Calculated properties

Ca2MgRh2 [Immm]
functional: DFT-PBEsol
unit cell volume: 208.1 Å³
number of atoms in the cell: 10